Calculated properties

We ran r2SCAN+U on NiP2O6 (#15) and found that its electron mass (at 17° from the normal to the bc plane) is 34 m_e. When TlCaBiI6 (#149) is calculated with r2SCAN+rVV10, the electron mass (in the ab plane) is 0.94 m_e and the electron mass (along c) is 0.47 m_e. We ran r2SCAN meta-GGA on ordered Cd0.5Zn0.5O (#8) and found that its electron mass (at 30° from the normal to the ab plane) is 0.12 m_e and its electron mass (across that direction) is 0.14 m_e. When AlPu3S6 (#36) is calculated with r2SCAN meta-GGA, the electron mass (along c) is 8.8 m_e and the electron mass (along a) is 29 m_e. We ran r2SCAN+U on Sr7Mn7O20 (#10) and found that its electron mass (at 16° from c) is 0.54 m_e, its electron mass (along b) is 0.83 m_e and its electron mass (at 16° from the normal to the bc plane) is 9.0 m_e. We ran r2SCAN meta-GGA on LaY3(BO3)4 (#155) and found that its electron mass (in the ab plane) is 27 m_e and its electron mass (along c) is 47 m_e. We ran r2SCAN meta-GGA on Rb2CaSi4O10 (#2) and found that its electron mass (at 19° from b) is 0.48 m_e, its electron mass (at 29° from [10−1]) is 0.50 m_e and its electron mass (at 14° from [101]) is 0.54 m_e. When Rb2H2Cl3F (#42) is calculated with r2SCAN meta-GGA, the electron mass (along a) is 0.47 m_e, the electron mass (along b) is 0.48 m_e and the electron mass (along c) is 0.48 m_e. When K3Pb2Cl8 (#2) is calculated with r2SCAN+rVV10, the electron mass (at 4° from c) is 8.6 m_e, the electron mass (at 3° from [1−10]) is 10 m_e and the electron mass (at 3° from [11−1]) is 47 m_e. We ran r2SCAN+U on alluaudite-type NaMn3(HPO4)2(PO4) and found that its electron mass (along a) is 0.48 m_e, its electron mass (along b) is 0.51 m_e and its electron mass (normal to the ab plane) is 0.52 m_e. We ran r2SCAN meta-GGA on Y5O4F7 (#5) and found that its electron mass (at 11° from the normal to the ab plane) is 1.9 m_e, its electron mass (along b) is 1.9 m_e and its electron mass (at 11° from a) is 2.9 m_e. We ran r2SCAN+U on LiMnScCl6 (#163) and found that its electron mass (in the ab plane) is 3.8 m_e and its electron mass (along c) is 17 m_e. When TlSr2ScO5 (#46) is calculated with r2SCAN meta-GGA, the electron mass (along a) is 0.35 m_e, the electron mass (along c) is 0.75 m_e and the electron mass (along b) is 0.80 m_e. When TlAc(PO4)2 (#148) is calculated with r2SCAN meta-GGA, the electron mass (in the ab plane) is 0.89 m_e and the electron mass (along c) is 0.77 m_e. We ran r2SCAN meta-GGA on La2NCl2F (#72) and found that its electron mass (along a) is 0.63 m_e, its electron mass (along c) is 0.63 m_e and its electron mass (along b) is 1.1 m_e. When Cs2LaCeS4 (P-3m1) is calculated with r2SCAN+rVV10, the electron mass (in the ab plane) is 0.81 m_e and the electron mass (along c) is 0.72 m_e.